Simulation summary

Crystal  Symmetry  Method  Result
orthorhombic Ir₂Rh₂CoCa₂B₄  Fmmm, No. 69  r2SCAN meta-GGA  E_hull 45 meV/atom; cohesive energy 5.97 eV atom⁻¹; Fermi-level density of states 0.34 per eV per atom; band value of the electronic specific heat coefficient 8.8 mJ/(mol K²); ρ 8.94 g/cm^3; formation energy with SOC -0.618 eV atom⁻¹
orthorhombic ordered Na₀.₅Li₀.₅SnS₂  Fmm2, No. 42  r2SCAN meta-GGA  E_hull 91 meV/atom; cohesive energy 3.44 eV atom⁻¹; Fermi-level density of states 0.14 per eV per atom; band value of the electronic specific heat coefficient 1.28 mJ/(mol K²); ρ 3.68 g/cm^3; formation energy with SOC -0.811 eV atom⁻¹
orthorhombic Co₃FeMn₄  Immm, No. 71  r2SCAN meta-GGA  E_hull 58 meV/atom; cohesive energy 4.14 eV atom⁻¹; Fermi-level density of states 0.25 per eV per atom; band value of the electronic specific heat coefficient 4.64 mJ/(mol K²); ρ 7.76 g/cm^3
rhombohedral Pt₄Sc₃  R3̄, No. 148  r2SCAN meta-GGA  E_hull 4 meV/atom; cohesive energy 6.24 eV atom⁻¹; Fermi-level density of states 0.40 per eV per atom; band value of the electronic specific heat coefficient 6.51 mJ/(mol K²); ρ 12.44 g/cm^3; formation energy with SOC -1.234 eV atom⁻¹
Ti5Co6Ga  Immm  r2SCAN meta-GGA  E_hull 13 meV/atom; cohesive energy 4.98 eV atom⁻¹; Fermi-level density of states 0.41 per eV per atom; band value of the electronic specific heat coefficient 11.6 mJ/(mol K²); ρ 7.04 g/cm^3
trigonal Al₂ZnPd₂  P3̄m1, No. 164  r2SCAN meta-GGA  E_hull 78 meV/atom; cohesive energy 4.04 eV atom⁻¹; Fermi-level density of states 0.32 per eV per atom; band value of the electronic specific heat coefficient 3.75 mJ/(mol K²); ρ 6.95 g/cm^3
Mg7Rh2Sn2  Immm  r2SCAN meta-GGA  E_hull 68 meV/atom; cohesive energy 2.97 eV atom⁻¹; Fermi-level density of states 0.32 per eV per atom; band value of the electronic specific heat coefficient 8.2 mJ/(mol K²); ρ 4.74 g/cm^3; formation energy with SOC -0.302 eV atom⁻¹
hexagonal Bi₄Rh₆Mg  P6̄m2, No. 187  r2SCAN meta-GGA  E_hull 191 meV/atom; cohesive energy 4.01 eV atom⁻¹; Fermi-level density of states 0.56 per eV per atom; band value of the electronic specific heat coefficient 14.6 mJ/(mol K²); ρ 11.56 g/cm^3; formation energy with SOC 0.004 eV atom⁻¹
orthorhombic InSrAs  Pnma, No. 62  r2SCAN+rVV10  E_hull 13 meV/atom; cohesive energy 3.50 eV atom⁻¹; Fermi-level density of states 0.14 per eV per atom; band value of the electronic specific heat coefficient 0.96 mJ/(mol K²); ρ 5.31 g/cm^3
rhombohedral ZnNi₂Sr  R3m, No. 160  r2SCAN meta-GGA  E_hull 36 meV/atom; cohesive energy 3.28 eV atom⁻¹; Fermi-level density of states 0.74 per eV per atom; band value of the electronic specific heat coefficient 6.96 mJ/(mol K²); ρ 5.82 g/cm^3
tetragonal Ni₂Mn₃  P4/mmm, No. 123  r2SCAN meta-GGA  E_hull 0.0 meV/atom; cohesive energy 4.03 eV atom⁻¹; Fermi-level density of states 0.39 per eV per atom; band value of the electronic specific heat coefficient 4.60 mJ/(mol K²); ρ 7.28 g/cm^3
trigonal ordered Hf₀.₇₅Ti₀.₂₅Zn₂  P3m1, No. 156  r2SCAN meta-GGA  E_hull 0.0 meV/atom; cohesive energy 3.25 eV atom⁻¹; Fermi-level density of states 0.34 per eV per atom; band value of the electronic specific heat coefficient 2.37 mJ/(mol K²); ρ 9.69 g/cm^3; formation energy with SOC -0.290 eV atom⁻¹
monoclinic RhNiTe₄  P2/m, No. 10  r2SCAN+rVV10  E_hull 4 meV/atom; cohesive energy 3.82 eV atom⁻¹; Fermi-level density of states 0.32 per eV per atom; band value of the electronic specific heat coefficient 4.56 mJ/(mol K²); ρ 7.95 g/cm^3; formation energy with SOC -0.355 eV atom⁻¹
monoclinic Tc₂CuBa₃O₉  C2/m, No. 12  r2SCAN meta-GGA  E_hull 17 meV/atom; cohesive energy 5.41 eV atom⁻¹; Fermi-level density of states 0.38 per eV per atom; band value of the electronic specific heat coefficient 13.3 mJ/(mol K²); ρ 6.79 g/cm^3
Mo2Fe21B6  Fm-3m  r2SCAN meta-GGA  E_hull 64 meV/atom; cohesive energy 5.16 eV atom⁻¹; Fermi-level density of states 0.43 per eV per atom; band value of the electronic specific heat coefficient 29.3 mJ/(mol K²); ρ 7.84 g/cm^3
orthorhombic HfPSe  Immm, No. 71  r2SCAN meta-GGA  E_hull 48 meV/atom; cohesive energy 5.33 eV atom⁻¹; Fermi-level density of states 0.14 per eV per atom; band value of the electronic specific heat coefficient 0.99 mJ/(mol K²); ρ 8.45 g/cm^3; formation energy with SOC -1.236 eV atom⁻¹